First-principles data

With r2SCAN+U, we obtain for Ba2MnSi2O7 (C2/c) a net magnetic moment μ of 0.0 μ_B/atom.
With r²SCAN, we obtain for Ce6PuMg2 (C2/m) an E_form of -0.1 eV/atom.
Calculations on NbPd2Pt3 (P21/m) with r²SCAN yield an elastic tensor component C11 of 366 GPa, an elastic tensor component C12 of 213 GPa, an elastic tensor component C13 of 142 GPa, an elastic tensor component C22 of 335 GPa, an elastic tensor component C23 of 198 GPa and an elastic tensor component C33 of 373 GPa.
With r2SCAN+rVV10 shifted to the HSE06 gap, we obtain for C4H18N2O9P2 (P-1) an E_onset (direct absorption, α = 1/μm) of 7.92 eV, a theoretical absorption threshold measured from the band-gap energy of 0.50 eV, an E_onset (direct absorption, α = 10/μm) of 8.98 eV, an α_direct at λ = 589 nm of 0.00 per μm and a maximum theoretical PV efficiency for a 0.5-micrometer-thick absorber (direct absorption only) of 0.0 %.
Calculations on ZnIn2VO6 (P1) (at T = 600 K) with r2SCAN+U yield a wavenumber below which vibrational modes carry 50% of the heat current of 52 cm-1 and a wavenumber below which vibrational modes carry 90% of the heat current of 155 cm-1.
Calculations on Na2InPuBr6 (R3) with r2SCAN+U yield an E_above_hull of 18 meV atom⁻¹ and a mass density of 4.31 g/cm³.
Calculations on a-GeAsSe (atomic ratio Ge:As:Se = 15:18:67) with r2SCAN with HSE06's shift (remark: a learned potential made the glass) yield a real part of the refractive index at 1550 nm of 2.585.
With r²SCAN, we obtain for V3MnGa (C2/m) a largest spin magnetic moment in an atom-centered sphere of 2.73 μB.
With r2SCAN with HSE06 band edges, we obtain for Mo on As's site in Ag2CuAsO4 (P1) (remark: further charges may be stable) a transition level ε(+/0) measured from the VBM of 0.99 eV and a transition level ε(+/0) measured down from the CBM of 0.11 eV.
Calculations on Hf4Ru5Al (P4/mmm) with r²SCAN yield a closest Ru–Al contact distance of 2.69 Å and a closest Hf–Ru contact distance of 2.74 Å.
Calculations on Y2RhPt3Ge4 (P-4m2) with r²SCAN yield an imaginary part of the interband dielectric function at 3 eV of 11 and an imaginary part of the interband dielectric function at 5 eV of 8.2.
Calculations on K3Tl3VBr8 (R-3m) with r2SCAN+SOC yield an orbital moment of V for c-axis magnetisation of -0.012 μB and an orbital magnetic moment of vanadium with spins along the a axis of -0.014 μB.